Simulation summary

At the DFT-r2SCAN level, MnNiRuAl (F-43m) shows an interband ε$_{2}$ at 0.5 eV of 33, an interband ε$_{2}$ at 0.75 eV of 36, an interband ε$_{2}$ at 1 eV of 26, an interband ε$_{2}$ at 1.25 eV of 22, an interband ε$_{2}$ at 1.5 eV of 33 and an interband ε$_{2}$ at 2 eV of 29.

According to DFT-r2SCAN, Al$_{2}$Ti$_{2}$Zr (P4/mbm, #127) has a compression modulus of 107 GPa.

According to DFT-r2SCAN, Cs2NaAsO4 (P21/m) has an energy above the hull (EAH) of 0.0 meV atom⁻¹, a cohesive energy per atom of 3.97 eV atom⁻¹ and a calculated density of 4.60 g/cm3.

According to SevenNet-0 (machine-learned potential), LaOTe (Cmce, #64) has a mean atomic volume of 24.0 Å^3/atom.

According to DFT-r2SCAN, Ir$_{3}$La$_{2}$Si (R$\bar{3}$m, #166) has a formation enthalpy of -0.87 eV atom⁻¹.

According to DFT-r2SCAN, Sc2Pd4GaAl (P4/mmm) has a Pd–Al nearest-neighbor distance of 2.73 Å, a Sc–Pd nearest-neighbor distance of 2.73 Å and a Pd–Ga nearest-neighbor distance of 2.76 Å.

According to DFT-r2SCAN, SY$_{2}$ (P4/nmm, #129) has a formation enthalpy of -1.51 eV atom⁻¹.

At the DFT-r2SCAN level, Si$_{5}$Sn (R32, #155) (on the lattice of GeSi5) shows a compression modulus of 112 GPa.

At the PET-OMat-S (machine-learned potential) level, S$_{4}$Sn$_{3}$Zn (Pm$\bar{3}$m, #221) shows a shear modulus (VRH average) of 25.93 GPa, a polycrystalline Young's modulus (Hill) of 67.38 GPa, an elastic modulus C$_{11}$ of 122.7 GPa, an elastic modulus C$_{12}$ of 22.63 GPa, an elastic modulus C$_{44}$ of 16.15 GPa and an isotropic Poisson ratio (VRH) of 0.299.

According to DFT-HSE06, Al$_{2}$N$_{3}$Sc (P$\bar{6}$m2, #187) (-0.75% uniaxial strain along [1-100]) has an a of 3.453 Å, a c of 12.71 Å, a calculated density of 3.546 g/cm3, a mean NN distance of 1.988 Å, a minimum first-shell coordination distance d$_{min}$ of Al of 1.968 Å and a longest Al–neighbour distance in the first coordination sphere of 2.186 Å.

At the r²SCAN+rVV10 level, AlInSe$_{2}$Te$_{2}$Zn (P1, #1) shows a number of electrons in occupied 5s states per Te atom of 1.7, a band center ε_5s − E$_{VBM}$ of occupied Te states of -10.80 eV, a number of electrons in occupied 5p states per Te atom of 4.5, a band center ε_5p − E$_{VBM}$ of occupied Te states of -2.20 eV, a number of electrons in occupied 4p states per Se atom of 4.7 and a band center ε_4p − E$_{VBM}$ of occupied Se states of -2.77 eV.

According to r²SCAN+rVV10, BaBi$_{2}$Rh$_{2}$ (P2$_{1}$/m, #11) has a D(E$_{F}$) of 0.55 per eV per atom.

At the DFT-PBEsol level, CGaGd$_{3}$ (Pm$\bar{3}$m, #221) shows a softest optical mode frequency at q = 0 (negative if unstable) of 45.01 cm^-1.

At the DFT-r2SCAN level, RbBaP (P63/mmc) shows a formation enthalpy of -0.85 eV atom⁻¹.

According to DFT-r2SCAN, MnN$_{2}$Si(100) (Pna2$_{1}$, #33) (N-terminated, with MnSi beneath) has an occupied surface-state level above the bulk VBM of 0.48 eV, an unoccupied surface-state position below the conduction band edge of 0.58 eV and a direction-averaged surface stress (tensile positive) of -0.4 N/m.

According to DFT-HSE06, C$_{9}$H$_{14}$O$_{5}$ (P2$_{1}$, #4) has a theoretical energy band gap of 6.16 eV.